First-principles data

SrTiTeO₆ [P3̄1c], calculated at 600 K; r2SCAN; median mean free path of heat-carrying phonons: 12 nm; v_median of heat-carrying phonons: 2.9 km/s; median lifetime of heat-carrying phonons: 4.1 ps
Zr₃Pd₄As₄ [Pm], hole transport; HSE06+SOC; Seebeck coefficient α for a doping density of 1e+18/cm³ at 600 K: -4 μV/K; Seebeck coefficient α for a doping density of 1e+19/cm³ at 600 K: -4 μV/K; Seebeck coefficient α for a doping density of 1e+20/cm³ at 600 K: -1 μV/K; Seebeck coefficient α for a doping density of 1e+21/cm³ at 600 K: 28 μV/K
silver nitrite (AgNO₂) [Imm2], (100) face, AgNO₂-terminated, with AgNO₂ beneath; r2SCAN+rVV10; outward relaxation of surface Ag atoms relative to the slab center: -0.21 Å; outward relaxation of surface N atoms relative to the slab center: 0.08 Å; outward relaxation of surface O atoms relative to the slab center: 0.07 Å
La₄NiGe [C2/c]; r2SCAN; Bader volume averaged over La sites: 30.0 Å³; Bader volume averaged over Ni sites: 23.4 Å³; Bader volume averaged over Ge sites: 34.9 Å³
ZnSn₂Sb₂ [I4₁/amd]; r2SCAN+rVV10; net magnetization: 0.00 μB/atom
BiIn₂S₄ [Imma]; HSE06+SOC; relaxation-time-normalized electrical conductivity of the undoped crystal parallel to the c axis at 300 K: 180 ×10¹⁸ per Ω m s; relaxation-time-normalized electrical conductivity of the undoped crystal parallel to the c axis at 600 K: 180 ×10¹⁸ per Ω m s; relaxation-time-normalized electrical conductivity of the undoped crystal parallel to the c axis at 900 K: 180 ×10¹⁸ per Ω m s
Sr₂IrO₃ [Immm]; r2SCAN; shortest Ir–O distance: 1.91 Å; shortest Sr–O distance: 2.46 Å
La₂Ni₄AgGe₃ [P4̄m2]; r2SCAN; reflectance dip wavelength: 720 nm; reflectivity at the dip wavelength: 52 %
C₅H₃Br₂N [Pnma]; r2SCAN+SOC; valence-band spin-splitting energy: 0.00 meV; spin-splitting coefficient αVB: 0.00 eV Å; conduction-band spin splitting: 0.00 meV; conduction-band spin-splitting coefficient α: 0.00 eV Å
KNaGdNbO₅ [P4/nmm]; r2SCAN; calculated bandgap: 3.61 eV
alpha-stannous oxide [P4/nmm], Ag atom occupying a Sn lattice site, on 1 of 16 sublattice sites; AM05; DOS within ~0.4 eV of EF: 0.105 states/eV per atom
AgInTe₂(110) [I4̄2d] on Bi₂Te₃(0001) [R3̄m]; r2SCAN+rVV10; work of separation (WoS): 0.18 J/m²; shortest interatomic distance across the interface: 3.36 Å
ZrInSn₂ [P4/mmm]; r2SCAN; reflectance dip wavelength: 420 nm; reflectivity at the dip wavelength: 53 %
Ti₃O₃N₂ [Cm], electron carriers; HSE06+SOC; Seebeck coefficient α for a doping density of 1e+18/cm³ at 600 K: -650 μV/K; Seebeck coefficient α for a doping density of 1e+19/cm³ at 600 K: -452 μV/K; Seebeck coefficient α for a doping density of 1e+20/cm³ at 600 K: -258 μV/K; Seebeck coefficient α for a doping density of 1e+21/cm³ at 600 K: -82 μV/K
VFeRuIr [Pmmm]; r2SCAN; volume: 13.2 Å3/atom
Sc2AuGa [P4/mmm]; r2SCAN; stiffness matrix element C11: 131 GPa; stiffness matrix element C12: 71.1 GPa; stiffness matrix element C13: 87.3 GPa; stiffness matrix element C33: 125 GPa; stiffness matrix element C44: 59.0 GPa; stiffness matrix element C66: 56.5 GPa